InCo2Mn (space group Fm-3m) by DFT (PBEsol) => elastic stiffness coefficient c12 157.3 GPa, elastic stiffness coefficient c44 112.3 GPa, maximum local spin moment 2.888 Bohr magnetons, polycrystalline Poisson's ratio ν (Hill average) 0.326, longitudinal wave speed cL in a polycrystal 5.427 km s⁻¹, transverse wave speed cT in a polycrystalline solid 2.755 km s⁻¹
Ti2CoMg (space group F-43m) by BEEF-vdW (remark: doubtful) => elastic stiffness coefficient c12 84.78 GPa, elastic stiffness coefficient c44 28.24 GPa, maximum local spin moment 0.913 Bohr magnetons, polycrystalline Poisson's ratio ν (Hill average) 0.403, longitudinal wave speed cL in a polycrystal 4.959 km s⁻¹, transverse wave speed cT in a polycrystalline solid 1.999 km s⁻¹